Simulation summary

titanium molybdenum nitride (TiMoN₂) (Pmm2) / DFT-PBE / conventional cell volume: 39.56 Å³ / number of atoms in the cell: 4